Calculated properties

Within HSE06 with spin–orbit coupling, holes in Sn7GeO16 in Immm is found to have a Seebeck coefficient at 600 K and a carrier concentration of 1e+18 cm⁻³ of 638 uV/K, a Seebeck coefficient at 600 K and a carrier concentration of 1e+19 cm⁻³ of 440 uV/K, a Seebeck coefficient at 600 K and a carrier concentration of 1e+20 cm⁻³ of 247 uV/K and a Seebeck coefficient at 600 K and a carrier concentration of 1e+21 cm⁻³ of 82 uV/K.

Electrons in orthorhombic SrAl2S4 in Cccm was studied in HSE06 with spin–orbit coupling, where its Seebeck coefficient at 600 K and a carrier concentration of 1e+18 cm⁻³ equals -618 uV/K, its Seebeck coefficient at 600 K and a carrier concentration of 1e+19 cm⁻³ equals -421 uV/K, its Seebeck coefficient at 600 K and a carrier concentration of 1e+20 cm⁻³ equals -231 uV/K and its Seebeck coefficient at 600 K and a carrier concentration of 1e+21 cm⁻³ equals -78 uV/K.

Within HSE06 with spin–orbit coupling, electrons in BaHf(BO3)2 in R-3c is found to have a Seebeck coefficient at 600 K and a carrier concentration of 1e+18 cm⁻³ of -612 uV/K, a Seebeck coefficient at 600 K and a carrier concentration of 1e+19 cm⁻³ of -414 uV/K, a Seebeck coefficient at 600 K and a carrier concentration of 1e+20 cm⁻³ of -223 uV/K and a Seebeck coefficient at 600 K and a carrier concentration of 1e+21 cm⁻³ of -75 uV/K.

Within r2SCAN with spin–orbit coupling, electrons in Bi2(SO4)3 in C2/c (remark: The electrons are so heavy that they may hop rather than move in bands, which the calculation assumes) is found to have a Seebeck coefficient at 600 K and a carrier concentration of 1e+18 cm⁻³ of -769 uV/K, a Seebeck coefficient at 600 K and a carrier concentration of 1e+19 cm⁻³ of -571 uV/K, a Seebeck coefficient at 600 K and a carrier concentration of 1e+20 cm⁻³ of -373 uV/K and a Seebeck coefficient at 600 K and a carrier concentration of 1e+21 cm⁻³ of -177 uV/K.

Within HSE06 with spin–orbit coupling, electrons in Ag2HgSiO4 in Fmm2 is found to have a Seebeck coefficient at 600 K and a carrier concentration of 1e+18 cm⁻³ of -453 uV/K, a Seebeck coefficient at 600 K and a carrier concentration of 1e+19 cm⁻³ of -260 uV/K and a Seebeck coefficient at 600 K and a carrier concentration of 1e+20 cm⁻³ of -98 uV/K.

Within r2SCAN with spin–orbit coupling, holes in rhombohedral Ca2ZrSnO6 in R3 (remark: The holes are so heavy that they may hop rather than move in bands, which the calculation assumes) is found to have a Seebeck coefficient at 600 K and a carrier concentration of 1e+18 cm⁻³ of 879 uV/K, a Seebeck coefficient at 600 K and a carrier concentration of 1e+19 cm⁻³ of 681 uV/K, a Seebeck coefficient at 600 K and a carrier concentration of 1e+20 cm⁻³ of 482 uV/K and a Seebeck coefficient at 600 K and a carrier concentration of 1e+21 cm⁻³ of 285 uV/K.

Within HSE06 with spin–orbit coupling, electrons in Cu2B2Se3S in C2 is found to have a Seebeck coefficient at 600 K and a carrier concentration of 1e+18 cm⁻³ of -491 uV/K, a Seebeck coefficient at 600 K and a carrier concentration of 1e+19 cm⁻³ of -299 uV/K, a Seebeck coefficient at 600 K and a carrier concentration of 1e+20 cm⁻³ of -149 uV/K and a Seebeck coefficient at 600 K and a carrier concentration of 1e+21 cm⁻³ of -64 uV/K.

Within HSE06 with spin–orbit coupling, holes in Ca5Ga2Sb6 in Pbam is found to have a Seebeck coefficient at 600 K and a carrier concentration of 1e+18 cm⁻³ of -2 uV/K, a Seebeck coefficient at 600 K and a carrier concentration of 1e+19 cm⁻³ of 267 uV/K, a Seebeck coefficient at 600 K and a carrier concentration of 1e+20 cm⁻³ of 182 uV/K and a Seebeck coefficient at 600 K and a carrier concentration of 1e+21 cm⁻³ of 19 uV/K.